Calculated properties

1. K2Li8TaNbO10 (space group P1): SevenNet-0 (machine-learned potential) unit cell volume 250.9 Å³, number of formula units Z 1
2. MoFeGaC (space group P-3m1): HISS (remark: doubtful) unit cell volume 96.76 Å³, number of atoms in the cell 8
3. HfPd2O6 (space group P-31m): PBEsol unit-cell volume 100.2 Å³, number of atoms in the cell 9
4. Sc3Ni11Si4 (space group P63/mmc): r²SCAN cell volume (Z = 2) 444.2 Å³